Computed values

- F-43m ZnS(110)/P4$_2$/mnm MgH$_2$(110) interface, lattice match 2: r2SCAN+rVV10 ideal work of separation 1.03 J/m^2, minimum distance across the interface d$_{min}$ 1.59 Å, interface dipole 0.925 eV
- Pt(001) on LaAlO3(10−10) (rhombohedral perovskite structure): r2SCAN+rVV10 (remark: this method failed a lab check: a work of adhesion's change between two substrates) ideal work of separation 1.30 J/m^2, interfacial work of adhesion (bounded above by 2γ of the metal) 1.30 J/m^2, equilibrium contact angle 119 deg
- Fm-3m SrS(100)/P2$_1$/c As$_2$Se$_3$(010) interface: r2SCAN+rVV10 ideal work of separation 0.36 J/m^2, minimum distance across the interface d$_{min}$ 3.03 Å, interface dipole -0.45 eV
- Pmn2$_1$ Cu$_2$MgSiSe$_4$(110)/Fm-3m ZrO$_2$(111) interface: r2SCAN+rVV10 ideal work of separation 0.556 J/m^2, minimum distance across the interface d$_{min}$ 1.93 Å, interface dipole 0.493 eV
- Pbcn MgNb2O6(100) on Pnma LaFeO3(110): r2SCAN+rVV10 ideal work of separation 1.97 J/m^2, minimum distance across the interface d$_{min}$ 1.96 Å, interface dipole -1.16 eV
- P6$_3$/mmc WSe$_2$(0001)/P-3m1 MgAl$_2$C$_2$(0001) interface: r2SCAN+rVV10 ideal work of separation 0.623 J/m^2, minimum distance across the interface d$_{min}$ 2.73 Å, interface dipole 0.124 eV
- Pm-3m TbHg(110) on P-6m2 MoC(11-20), fit 3: r2SCAN+rVV10 ideal work of separation 3.57 J/m^2, minimum distance across the interface d$_{min}$ 2.33 Å, contact potential difference Φ(TbHg) − Φ(MoC) -0.633 eV
- Pm-3m AuZn(111)/Fm-3m Cu(111) interface: r2SCAN+rVV10 ideal work of separation 2.68 J/m^2, minimum distance across the interface d$_{min}$ 2.43 Å, contact potential difference Φ(AuZn) − Φ(Cu) -0.504 eV
- CrB-structured YSi(010) with a Sn(100) overlayer: r2SCAN+rVV10 (remark: this method failed its lab check) ideal work of separation 1.71 J/m^2, interfacial work of adhesion (bounded above by 2γ of the metal) 1.19 J/m^2, equilibrium contact angle 0 deg
- I4/mcm CuAl$_2$(211)/I4$_1$/amd SrCu$_2$O$_2$(100) interface: r2SCAN+rVV10 (remark: this method failed a lab check: work of separation) ideal work of separation 2.18 J/m^2
- Pm-3m ScAl3(110) on P63/mmc YCuO2(11-22), fit 2: r2SCAN+rVV10 (remark: this method failed a lab check: work of separation) ideal work of separation 2.02 J/m^2
- P-3m1 PdTe$_2$(0001)/P-1 HfZrO$_4$(101) [baddeleyite (-101)] interface: r2SCAN+rVV10 (remark: this method failed a lab check: work of separation) ideal work of separation 0.51 J/m^2